First-principles data

According to DFT-r2SCAN, Gd2Pt [Pnma] has a unit cell volume (Z = 4) of 308.5 Å³. According to DFT-r2SCAN, Nb2Ni3RhAl6 [I4mm] has a cell volume V (24 atoms) of 327.2 Å³.